DFT results

According to r2SCAN+U, Sr2CoFeO6 (I4/mmm) has an electrons per atom (filled shells, Co 3d) of 6.8, a band centre from the Fermi level (filled shells, Co 3d) of -5.01 eV, an electrons per atom (filled shells, Fe 3d) of 5.6, a band centre from the Fermi level (filled shells, Fe 3d) of -5.76 eV, an electrons per atom (filled shells, O 2p) of 5.1 and a band centre from the Fermi level (filled shells, O 2p) of -2.53 eV.
At the r2SCAN level, MoPd2Au (P4/mmm) shows an electrons per atom (filled shells, Mo 4d) of 5.1, a band centre from the Fermi level (filled shells, Mo 4d) of -2.67 eV, an electrons per atom (filled shells, Pd 4d) of 9.2, a band centre from the Fermi level (filled shells, Pd 4d) of -3.22 eV, an electrons per atom (filled shells, Au 5d) of 9.7 and a band centre from the Fermi level (filled shells, Au 5d) of -4.31 eV.
At the r2SCAN level, Nb3Pt4Al2 (C2/m) shows an electrons per atom (filled shells, Nb 4d) of 4.3, a band centre from the Fermi level (filled shells, Nb 4d) of -2.88 eV, an electrons per atom (filled shells, Pt 5d) of 8.9, a band centre from the Fermi level (filled shells, Pt 5d) of -4.24 eV, an electrons per atom (filled shells, Al 3p) of 2.3 and a band centre from the Fermi level (filled shells, Al 3p) of -4.06 eV.
At the r2SCAN+rVV10 level, Y6AlTe3Se2 (C2/m) shows an electrons per atom (filled shells, Te 5p) of 4.5, a band centre from the Fermi level (filled shells, Te 5p) of -4.20 eV, an electrons per atom (filled shells, Se 4p) of 4.6 and a band centre from the Fermi level (filled shells, Se 4p) of -5.15 eV.
At the r2SCAN+rVV10 level, CdGa2I6 (R3) shows an electrons per atom (filled shells, Cd 4d) of 10, a band centre from the valence band top (filled shells, Cd 4d) of -8.32 eV, an electrons per atom (filled shells, Ga 4s) of 1.1, a band centre from the valence band top (filled shells, Ga 4s) of -6.46 eV, an electrons per atom (filled shells, Ga 4p) of 1.9 and an electrons per atom (filled shells, I 5p) of 5.3.
At the r2SCAN level, ordered Sr3In0.5Ga0.5 (I4/mmm) shows an electrons per atom (filled shells, In 5s) of 1.7, a band centre from the Fermi level (filled shells, In 5s) of -5.17 eV, an electrons per atom (filled shells, In 5p) of 3.1, a band centre from the Fermi level (filled shells, In 5p) of -1.16 eV, an electrons per atom (filled shells, Ga 4s) of 1.8 and a band centre from the Fermi level (filled shells, Ga 4s) of -5.65 eV.
At the r2SCAN+U+rVV10 level, Zn-kapellasite (Cu3Zn(OH)6Cl2) shows an electrons per atom (filled shells, H 1s) of 0.3, a band centre from the valence band top (filled shells, H 1s) of -6.42 eV, an electrons per atom (filled shells, Cl 3p) of 5.7 and a band centre from the valence band top (filled shells, Cl 3p) of -1.59 eV.
At the r2SCAN level, Sc6RhIn3 (P21/m) shows an electrons per atom (filled shells, Sc 3d) of 1.8, a band centre from the Fermi level (filled shells, Sc 3d) of -1.61 eV, an electrons per atom (filled shells, Rh 4d) of 8.4, a band centre from the Fermi level (filled shells, Rh 4d) of -2.97 eV, an electrons per atom (filled shells, In 5s) of 1.2 and a band centre from the Fermi level (filled shells, In 5s) of -6.00 eV.